crystal & space group & functional & result \\
\hline
TaNb6Bi & No. 200 & r²SCAN & plasma frequency 2.37 eV; vF,rms 2.94 ×10⁵ m/s; ρ0 × λ 27.7 ×10⁻¹⁶ Ω m² \\
Mg2Ir3PtSi4 & P-4m2 & r²SCAN & plasma frequency 4.08 eV; vF,rms 5.33 ×10⁵ m/s; ρ0 × λ 16.6 ×10⁻¹⁶ Ω m²; lowest plasma frequency ωp 2.91 eV; ωp,max 4.56 eV; ρ0λ along the best axis 13.4 ×10⁻¹⁶ Ω m² \\
La10Au3As8O10 & No. 87 & r²SCAN & plasma frequency 2.63 eV; vF,rms 10.1 ×10⁵ m/s; ρ0 × λ 72.2 ×10⁻¹⁶ Ω m²; lowest plasma frequency ωp 0.11 eV; ωp,max 3.22 eV; ρ0λ along the best axis 48.1 ×10⁻¹⁶ Ω m² \\
SrRu2GeP & No. 107 & r²SCAN & plasma frequency 3.95 eV; vF,rms 5.08 ×10⁵ m/s; ρ0 × λ 16.6 ×10⁻¹⁶ Ω m²; lowest plasma frequency ωp 3.62 eV; ωp,max 4.53 eV; ρ0λ along the best axis 13.0 ×10⁻¹⁶ Ω m² \\
CeAuAl3 & I4mm & r²SCAN & plasma frequency 3.18 eV; vF,rms 5.38 ×10⁵ m/s; ρ0 × λ 27.2 ×10⁻¹⁶ Ω m²; lowest plasma frequency ωp 3.16 eV; ωp,max 3.23 eV; ρ0λ along the best axis 26.5 ×10⁻¹⁶ Ω m² \\
Pd2CuAg & No. 160 & r²SCAN & plasma frequency 6.26 eV; vF,rms 6.69 ×10⁵ m/s; ρ0 × λ 9.25 ×10⁻¹⁶ Ω m²; lowest plasma frequency ωp 5.47 eV; ωp,max 6.62 eV; ρ0λ along the best axis 7.80 ×10⁻¹⁶ Ω m² \\
Sc12C5N & No. 12 & r²SCAN & plasma frequency 1.73 eV; vF,rms 2.23 ×10⁵ m/s; ρ0 × λ 38.3 ×10⁻¹⁶ Ω m²; lowest plasma frequency ωp 0.69 eV; ωp,max 2.06 eV; ρ0λ along the best axis 27.0 ×10⁻¹⁶ Ω m² \\
LaMg8Cu4 & No. 139 & r²SCAN & plasma frequency 4.13 eV; vF,rms 4.80 ×10⁵ m/s; ρ0 × λ 15.2 ×10⁻¹⁶ Ω m²; lowest plasma frequency ωp 4.01 eV; ωp,max 4.34 eV; ρ0λ along the best axis 15.2 ×10⁻¹⁶ Ω m² \\
TmPtSn & No. 189 & r²SCAN & plasma frequency 3.13 eV; vF,rms 5.21 ×10⁵ m/s; ρ0 × λ 27.5 ×10⁻¹⁶ Ω m²; lowest plasma frequency ωp 2.41 eV; ωp,max 4.20 eV; ρ0λ along the best axis 14.8 ×10⁻¹⁶ Ω m² \\
Zr2MnGe2 & P4/mbm & r²SCAN & plasma frequency 2.69 eV; vF,rms 2.89 ×10⁵ m/s; ρ0 × λ 21.6 ×10⁻¹⁶ Ω m²; lowest plasma frequency ωp 2.45 eV; ωp,max 2.80 eV; ρ0λ along the best axis 19.7 ×10⁻¹⁶ Ω m² \\
Ba3Ge2Bi2 & No. 71 & r²SCAN+rVV10 & plasma frequency 2.51 eV; vF,rms 4.45 ×10⁵ m/s; ρ0 × λ 39.8 ×10⁻¹⁶ Ω m²; lowest plasma frequency ωp 1.53 eV; ωp,max 3.40 eV; ρ0λ along the best axis 27.0 ×10⁻¹⁶ Ω m² \\
Rb2Ni3InF12 & No. 166 & r²SCAN+U & plasma frequency 0.33 eV; vF,rms 2.14 ×10⁵ m/s; ρ0 × λ 978 ×10⁻¹⁶ Ω m²; lowest plasma frequency ωp 0.04 eV; ωp,max 0.40 eV; ρ0λ along the best axis 657 ×10⁻¹⁶ Ω m² \\
Zr2Au3 & No. 139 & r²SCAN & plasma frequency 2.68 eV; vF,rms 2.90 ×10⁵ m/s; ρ0 × λ 23.1 ×10⁻¹⁶ Ω m²; lowest plasma frequency ωp 1.84 eV; ωp,max 3.02 eV; ρ0λ along the best axis 18.1 ×10⁻¹⁶ Ω m² \\
Ti5Rh6Zn & No. 71 & r²SCAN & plasma frequency 4.09 eV; vF,rms 3.46 ×10⁵ m/s; ρ0 × λ 10.9 ×10⁻¹⁶ Ω m²; lowest plasma frequency ωp 2.70 eV; ωp,max 5.92 eV; ρ0λ along the best axis 5.07 ×10⁻¹⁶ Ω m² \\
CaAg4Ga & No. 216 & r²SCAN & plasma frequency 5.48 eV; vF,rms 7.21 ×10⁵ m/s; ρ0 × λ 12.7 ×10⁻¹⁶ Ω m² \\
Rb3Ag2CaCl9 & P-3m1 & r²SCAN+rVV10 & plasma frequency 0.94 eV; vF,rms 1.85 ×10⁵ m/s; ρ0 × λ 113 ×10⁻¹⁶ Ω m²; lowest plasma frequency ωp 0.60 eV; ωp,max 1.08 eV; ρ0λ along the best axis 91.7 ×10⁻¹⁶ Ω m² \\